| Formula | Space group | Theory | Result |
|---|---|---|---|
| Al$_3$PdNb$_2$ | P6$_3$/mmc | r2SCAN | unit cell volume (12 atoms) 187.2 Å³ |
| CuLa$_3$GeSe$_7$ | P6$_3$ | vdW-DF3-opt2 | conventional cell volume 607.4 Å³; number of atoms in the cell 24; volume per atom 25.31 Å³ |
| AlBiO$_4$ | P2/c | r2SCAN | conventional cell volume 130.3 Å³; number of atoms in the cell 12; volume per atom 10.86 Å³ |
| Al$_2$Ga$_3$As$_4$Sb | R3m | GFN1-xTB (tight binding) | volume of the conventional unit cell (hexagonal axes) 718.0 Å³; number of atoms in the cell 30 |
| Al$_2$YInN$_4$ | P$\bar{4}$2m | PW91 | volume of the conventional unit cell (8 atoms) 109.0 Å³ |
| NiZnGa4 | C2/m | PBEsol | volume of the unit cell (12 atoms) 194.8 Å³ |
| CoY$_4$Si$_2$ | P$\bar{3}$ | r2SCAN | unit cell volume 487.6 Å³; number of atoms in the cell 21 |
| Lu$_2$S$_2$Se | P$\bar{3}$m1 | PBE+D3(BJ) | unit cell volume (Z = 1) 150.8 Å³ |